Calculated properties

crystal  space group  functional  result
In4NAs2P  R3m, No. 160  PET-OMat-S (machine-learned potential)  unit-cell volume (hexagonal axes, Z = 3) 606.0 Å³; volume per atom 25.25 Å³
VFeBi  F-43m  AM05  cell volume (Z = 4) 199.9 Å³
Pb3HgSeTe3  Amm2, No. 38  PET-OMat-S (machine-learned potential)  cell volume (Z = 2) 559.3 Å³
monazite-type bismuth phosphate  -  DFT (r2SCAN)  unit cell volume 297.1 Å³; number of formula units Z 4
K2AgI2Br  Immm  DFT (r2SCAN)  conventional cell volume 440.3 Å³; number of atoms in the cell 12; volume per atom 36.70 Å³
ZnNbPt2  P4/mmm, No. 123  DFT (r2SCAN)  volume of the unit cell (Z = 1) 60.64 Å³; volume per atom 15.16 Å³
MnFeCoSi  F-43m, No. 216  PET-OMat-S (machine-learned potential)  cell volume V (Z = 4) 175.5 Å³
Ga(IO3)3  P63  DFT (r2SCAN)  unit cell volume 383.0 Å³; number of formula units Z 2
TiFeRhGa  F-43m, No. 216  revTPSS  unit cell volume (16 atoms) 205.9 Å³
YSb2O4Cl  P4/mmm, No. 123  DFT (r2SCAN)  cell volume V 124.6 Å³; number of formula units Z 1
TiSi  Cmmm  optB88-vdW  unit cell volume 59.00 Å³; number of atoms in the cell 4
Ge2SSe  Amm2, No. 38  rVV10  unit cell volume 183.5 Å³; number of formula units Z 2; volume per atom 22.94 Å³
BaCu4P2  Cmmm, No. 65  MACE-MPA-0 (machine-learned potential)  cell volume (Z = 2) 250.2 Å³
B3NP2  P3m1, No. 156  DFT (r2SCAN)  volume of the unit cell (6 atoms) 58.75 Å³
ZrTaW2Si2  Fmm2, No. 42  DFT (PBEsol)  cell volume (Z = 4) 373.7 Å³
BeICl  Cmmm, No. 65  rev-vdW-DF2  unit cell volume (Z = 4) 329.8 Å³